With MS1, we obtain for ZrNb₃Ti₂Ge₄ [Amm2] (remark: doubtful: it includes the strain energy of another functional's geometry) an alloy formation enthalpy from the P4/mbm parent compounds Zr₂TiGe₂ and Nb₂TiGe₂ of -0.712 meV/atom.